{"compound": "Fe1 O3 S1 Sr2", "space_group": "P4/nmm", "method": "r²SCAN", "volume of the unit cell (14 atoms) [Å³]": 212.9}
{"compound": "TiPtS3Te", "space_group": "P3m1", "method": "r²SCAN+rVV10", "volume of the unit cell [Å³]": 127.4, "number of atoms in the cell": 6}
{"compound": "intermetallic Ti4IrZn3", "space_group": "P4/mmm", "method": "r²SCAN", "volume of the unit cell (Z = 1) [Å³]": 120.8}
{"compound": "As3 Se1 Ta8", "space_group": "P4mm", "method": "r²SCAN+rVV10", "volume of the unit cell (Z = 1) [Å³]": 214.1}
{"compound": "magnesium hafnium nitride MgHfN2", "space_group": "P3m1", "method": "HSE", "volume of the unit cell (Z = 1) [Å³]": 49.64, "volume per atom [Å³]": 12.41}
{"compound": "lithium yttrium arsenide Li4YAs2", "space_group": "R-3m", "method": "GGA-PBEsol", "volume of the unit cell (hexagonal axes, 21 atoms) [Å³]": 345.9, "volume per atom [Å³]": 16.47}
{"compound": "tantalum zirconium tungsten carbide TaZrW2C4", "space_group": "P2/m", "method": "HSE", "volume of the unit cell (8 atoms) [Å³]": 87.49}
{"compound": "S2 Sb6 Se2 Te5", "space_group": "C2/m", "method": "rev-vdW-DF2", "volume of the unit cell (30 atoms) [Å³]": 901.9}
{"compound": "Al5P3As2", "space_group": "C2", "method": "r²SCAN", "volume of the unit cell [Å³]": 427.9, "number of formula units Z": 2}
{"compound": "strontium zirconium tin oxide Sr2ZrSnO6", "space_group": "P4mm", "method": "rigid-ion Morse (force field)", "volume of the unit cell [Å³]": 139.5, "number of formula units Z": 1}
{"compound": "cesium cadmium telluride Cs2Cd3Te4", "space_group": "Ibam", "method": "HSE", "volume of the unit cell [Å³]": 1437, "number of formula units Z": 4, "volume per atom [Å³]": 39.93}
{"compound": "nickel tantalum oxide Ni5Ta3O12", "space_group": "R-3", "method": "r²SCAN+U", "volume of the unit cell (hexagonal axes, 120 atoms) [Å³]": 1288, "volume per atom [Å³]": 10.73}